First-principles data

Crystal & Space group & Case & Functional & Work function [eV] \\
\hline
WMo3 & Immm & (101) surface, ending in Mo over Mo and Mo & DFT (r2SCAN) & 3.78 \\